DFT results

Crystal & Symmetry & System & Functional & Mean isomer shift δ with respect to a source in SmPd$_{3}$ [mm/s] \\
\hline
Gd5O4(TeO3)2Br3 & C2/m & 155Gd Mössbauer spectrum & r²SCAN & 0.54 \\